Computed values

FeNi2Ga in P4/mmm, at 5 GPa / DFT (PBEsol) / μ_orb of the most magnetic element 0.083 μ_B